Simulation summary

crystal  symmetry  method  total magnetic moment per atom [μB per atom]
Pt$_2$V$_4$CN  P$\bar{3}$m1  DFT-r2SCAN  0.00
lead fluoride sulfate  C2/c  r2SCAN+rVV10  0.00
Pu$_2$CeK$_3$S$_6$  C2/m  r2SCAN+rVV10  0.92
Mn2FeIrP2  Pmc21  DFT-r2SCAN  0.00